DFT results

Compound & Space group & System & Functional & Remark & Result \\
\hline
CaIrZn₃ & P4/nmm, #129 & - & r2SCAN meta-GGA & - & field gradient Vzz (Ca) 2.90 ×10²¹ V/m²; field gradient's asymmetry (Ca) 0.00; quadrupole coupling size (Ca) 2.86 MHz; highest NQR line (Ca) 0.613 MHz \\
WSi & P4/nmm, #129 & - & HSE06 hybrid DFT & - & lowest optical phonon at the zone centre (negative if imaginary) 176.2 cm⁻¹ \\
Ca₃VN₃(001) on top of AlAs(110) & - & - & r2SCAN+rVV10 with HSE06 band edges & - & valence offset (film less substrate) 0.0242 eV; conduction offset (film less substrate) -0.0485 eV \\
YRhPd₄ & Cmmm, #65 & - & r2SCAN meta-GGA & - & mean Bader charge (Y) 1.90 e; mean Bader charge (Rh) -0.29 e; mean Bader charge (Pd) -0.40 e \\
C₂₄H₄₆Cl₂P₂Pd & P1̄, #2 & - & r2SCAN+rVV10 & - & elastic constant (C24) 0.9 GPa; elastic constant (C25) 1.4 GPa; elastic constant (C26) -3.8 GPa; elastic constant (C34) -0.2 GPa; elastic constant (C35) 0.8 GPa; elastic constant (C36) -1.1 GPa \\
Mg2PdZn3 & R-3m & - & r2SCAN meta-GGA & metallic, and in good metals electrons carry most of the heat & bulk over shear modulus 1.64; longitudinal sound speed 5.27 km/s; transverse sound speed 3.05 km/s; mean sound speed 3.39 km/s; Debye temperature 401 K; minimum lattice thermal conductivity 1.0 W/(m K) \\
Mn2Co3In & P-3m1 & - & MACE-MPA-0 (machine-learned potential) & - & lowest optical phonon at the zone centre (negative if imaginary) 80.40 cm⁻¹ \\
La₂MnSnO₆ & R3̄, #148 & - & r2SCAN+U & - & net magnetic moment 0.00 μB/atom \\
Ca₃Ni₆Sb₄As₂ & Immm, #71 & - & r2SCAN meta-GGA & - & electrons per atom (filled shells, As 4s) 1.7; band centre from the Fermi level (filled shells, As 4s) -12.21 eV; electrons per atom (filled shells, As 4p) 4.0; band centre from the Fermi level (filled shells, As 4p) -4.52 eV \\
GeTaF₇ & P2₁/m, #11 & - & r2SCAN+rVV10 & - & density 5.53 g/cm³ \\
Rh₂SiAs & Pmc2₁, #26 & - & r2SCAN meta-GGA & - & volume 14.7 Å³/atom \\
BeCdSi₂As₄ (110) surface & I4̄, #82 & outermost layer As, subsurface BeSi, from the bulk band edges & r2SCAN meta-GGA & - & surface electron affinity 3.97 eV \\